Simulation summary

USTe [P4/nmm]
functional: SevenNet-l3i5 (machine-learned potential)
C44: 24.53 GPa
maximum zone-centre phonon frequency ω_max of the modelled cell: 279.8 cm⁻¹
polycrystalline Poisson's ratio ν (Hill average): 0.365
longitudinal acoustic velocity (polycrystalline average): 3.428 km/s
transverse wave speed c_T in a polycrystalline solid: 1.581 km/s
Debye temperature from elastic constants: 179.8 K

TiPdPb [F-43m, cubic]
functional: DFT-LDA
C44: 50.58 GPa
polycrystalline Poisson's ratio ν (Hill average): 0.350
longitudinal acoustic velocity (polycrystalline average): 4.317 km/s
transverse wave speed c_T in a polycrystalline solid: 2.072 km/s
Debye temperature from elastic constants: 257.5 K